Calculated properties

tetragonal SrAu2GeS4 (P-421c, #114) | r²SCAN+rVV10 | conventional cell volume 366.7 Å³ | number of formula units Z 2
trigonal barium aluminum molybdenum oxide Ba3Al2MoO9 (P-3m1, #164) | PET-MAD-S 1.6+D3(BJ) (machine-learned potential) | conventional cell volume (Z = 1) 183.3 Å³
monoclinic KZn4(BO3)3 (P2/c, #13) | SCAN | conventional cell volume 426.0 Å³ | number of atoms in the cell 34
Ta3ZrW2C3 (P3m1) | r²SCAN | conventional cell volume 124.1 Å³ | number of atoms in the cell 9
hexagonal Zr-V-Ru compound Zr2V3Ru (P63/mmc, #194) | r²SCAN | conventional cell volume 197.9 Å³ | number of atoms in the cell 12
monoclinic Ca4Mg2As2BiSb (Cm, #8) | GGA-PBEsol | conventional cell volume (20 atoms) 551.8 Å³ | volume per atom 27.59 Å³
Ge2Au2Te5 (P-3m1) | GGA-PBEsol | conventional cell volume 223.2 Å³ | number of formula units Z 1
galena (lead sulfide) (Fm-3m, #225) | MACE-MPA-0 (machine-learned potential) | conventional cell volume (8 atoms) 218.1 Å³